DFT results

Formula, Space group, Functional, Result
Ca0.5Pb0.5TiO3/KTa0.5Nb0.5O3 on KTa0.5Nb0.5O3(001), -, a dielectric-dependent hybrid+SOC, hole barrier from the first layer into the second 1.257 eV; computed first layer's gap 2.355 eV; computed second layer's gap 3.288 eV
orthorhombic B6NP5, Pmm2, GFN1-xTB (tight binding), lowest optical phonon at the zone centre (negative if imaginary) 170.2 cm⁻¹